Simulation summary

C14H15NO4 (space group C2/c, monoclinic) by r2SCAN+rVV10 -> E_hull 131 meV atom⁻¹, crystal binding energy relative to isolated atoms 5.01 eV atom⁻¹, ρ 1.43 g/cm³
FrCoBr3 (space group P63/mmc, hexagonal) by r2SCAN+U+rVV10 -> E_hull 0.0 meV atom⁻¹, ρ 5.52 g/cm³, SOC-corrected formation energy -1.252 eV atom⁻¹
AuIrF6 (space group P-1, triclinic) by DFT (r2SCAN) -> E_hull 31 meV atom⁻¹, crystal binding energy relative to isolated atoms 3.38 eV atom⁻¹, ρ 7.34 g/cm³, SOC-corrected formation energy -1.416 eV atom⁻¹
CmS2 (space group P21/c, monoclinic) by DFT (r2SCAN) -> E_hull 2 meV atom⁻¹, crystal binding energy relative to isolated atoms 5.14 eV atom⁻¹, ρ 8.07 g/cm³, net magnetisation 0.00 μB per formula unit, SOC-corrected formation energy -1.887 eV atom⁻¹
C4H10N4S2 (space group P21/c) by r2SCAN+rVV10 -> E_hull 115 meV atom⁻¹, crystal binding energy relative to isolated atoms 4.13 eV atom⁻¹, ρ 1.41 g/cm³
CaLa2Te4 (space group Cmcm, orthorhombic) by r2SCAN+rVV10 -> E_hull 111 meV atom⁻¹, crystal binding energy relative to isolated atoms 4.74 eV atom⁻¹, ρ 5.33 g/cm³, SOC-corrected formation energy -1.780 eV atom⁻¹
Ca2AgO2(AsO4) (space group Cmc21, orthorhombic) by DFT (r2SCAN) -> E_hull 68 meV atom⁻¹, crystal binding energy relative to isolated atoms 4.64 eV atom⁻¹, ρ 4.11 g/cm³
Ag4CuF7 (space group P-1) by r2SCAN+U -> E_hull 22 meV atom⁻¹, ρ 6.29 g/cm³
LiAg2VO4 (space group I-4) by DFT (r2SCAN) -> E_hull 10 meV atom⁻¹, crystal binding energy relative to isolated atoms 4.60 eV atom⁻¹, ρ 5.34 g/cm³
Cs2LiPdF6 (space group C2/m, monoclinic) by DFT (r2SCAN) -> E_hull 47 meV atom⁻¹, crystal binding energy relative to isolated atoms 3.72 eV atom⁻¹, ρ 4.67 g/cm³
SrCe2O4 (space group Pnma, orthorhombic) by r2SCAN+U -> E_hull 21 meV atom⁻¹, ρ 6.28 g/cm³
RbCeS2 (space group R-3m, rhombohedral) by r2SCAN+rVV10 -> E_hull 0.0 meV atom⁻¹, crystal binding energy relative to isolated atoms 4.96 eV atom⁻¹, ρ 4.06 g/cm³
C10H12N2O3S (space group P-1, triclinic) by r2SCAN+rVV10 -> E_hull 211 meV atom⁻¹, crystal binding energy relative to isolated atoms 4.76 eV atom⁻¹, ρ 1.56 g/cm³
P3BrCl14 (space group I4/m, tetragonal) by r2SCAN+rVV10 -> E_hull 0.0 meV atom⁻¹, crystal binding energy relative to isolated atoms 2.49 eV atom⁻¹, ρ 2.45 g/cm³
Mg7(HAsO4)4(AsO4)2 (space group P-1) by DFT (r2SCAN) -> E_hull 0.0 meV atom⁻¹, crystal binding energy relative to isolated atoms 4.58 eV atom⁻¹, ρ 3.65 g/cm³
PtGa2I6Cl2 (space group C2/m) by r2SCAN+rVV10 -> E_hull 16 meV atom⁻¹, crystal binding energy relative to isolated atoms 2.77 eV atom⁻¹, ρ 4.89 g/cm³, SOC-corrected formation energy -0.610 eV atom⁻¹
RbK2Cu3Sb2 (space group R-3m, rhombohedral) by r2SCAN+rVV10 -> E_hull 77 meV atom⁻¹, crystal binding energy relative to isolated atoms 2.86 eV atom⁻¹, ρ 4.42 g/cm³, SOC-corrected formation energy -0.278 eV atom⁻¹
C15H30O4 (space group P1, triclinic) by r2SCAN+rVV10 -> E_hull 86 meV atom⁻¹, crystal binding energy relative to isolated atoms 4.34 eV atom⁻¹, ρ 1.28 g/cm³
V2F7 (space group C2/c, monoclinic) by r2SCAN+U -> E_hull 7 meV atom⁻¹, ρ 3.03 g/cm³
CeBr4 (space group C2/m, monoclinic) by r2SCAN+rVV10 -> E_hull 20 meV atom⁻¹, crystal binding energy relative to isolated atoms 3.79 eV atom⁻¹, ρ 4.52 g/cm³
CsAgHgTe2 (space group C2/m) by r2SCAN+rVV10 -> E_hull 28 meV atom⁻¹, crystal binding energy relative to isolated atoms 2.48 eV atom⁻¹, ρ 6.40 g/cm³, SOC-corrected formation energy -0.544 eV atom⁻¹
PuVO5 (space group C2/c, monoclinic) by r2SCAN+U -> E_hull 74 meV atom⁻¹, ρ 5.58 g/cm³
KCu2H3 (space group Cmcm) by DFT (r2SCAN) -> E_hull 44 meV atom⁻¹, crystal binding energy relative to isolated atoms 2.70 eV atom⁻¹, ρ 3.24 g/cm³
Li2CaGeSe4 (space group I-42m) by DFT (r2SCAN) -> E_hull 19 meV atom⁻¹, crystal binding energy relative to isolated atoms 3.64 eV atom⁻¹, ρ 3.98 g/cm³
Gd(SeO3)Br (space group Pnma, orthorhombic) by DFT (r2SCAN) -> E_hull 0.0 meV atom⁻¹, crystal binding energy relative to isolated atoms 4.81 eV atom⁻¹, ρ 5.03 g/cm³
Cu3VTe3S (space group R3m, rhombohedral) by DFT (r2SCAN) -> E_hull 3 meV atom⁻¹, crystal binding energy relative to isolated atoms 3.67 eV atom⁻¹, ρ 5.65 g/cm³, SOC-corrected formation energy -0.399 eV atom⁻¹
K2ErIO6 (space group R-3m, rhombohedral) by DFT (r2SCAN) (remark: 4f levels left out) -> E_hull 0.0 meV atom⁻¹, ρ 5.06 g/cm³, SOC-corrected formation energy -1.826 eV atom⁻¹
SrBiGaS4 (space group P21/m) by r2SCAN+rVV10 -> E_hull 80 meV atom⁻¹, crystal binding energy relative to isolated atoms 3.97 eV atom⁻¹, ρ 4.83 g/cm³, SOC-corrected formation energy -1.090 eV atom⁻¹
Sr5Pu5O18 (space group P-1, triclinic) by r2SCAN+U -> E_hull 0.0 meV atom⁻¹, ρ 7.66 g/cm³
Li5NiSi2O8 (space group C2, monoclinic) by r2SCAN+U -> E_hull 65 meV atom⁻¹, ρ 2.80 g/cm³
CsBaNpBr6 (space group P-31c, trigonal) by r2SCAN+U -> E_hull 57 meV atom⁻¹, ρ 3.85 g/cm³
KNa2PrCl6 (space group R3) by r2SCAN+rVV10 (remark: 4f levels left out) -> E_hull 63 meV atom⁻¹, ρ 2.57 g/cm³